Simulation summary

According to HSE06, FrLiSe (P4/nmm, No. 129) has a calculated E$_{gap}$ of 2.9 eV.

At the OFR2 level, ZnInGaSnN$_4$ (Aem2, No. 39) (Cm-type order, 100% pairs of dissimilar atoms) (remark: doubtful: the gap is so narrow that the bands may be crossed or inverted) shows a calculated E$_{gap}$ of 0.1 eV.